{"formula": "LiOH", "sg": "Pmc2_1", "xc": "r2SCAN+rVV10", "unit-cell volume (Z = 4) [Å³]": 90.48}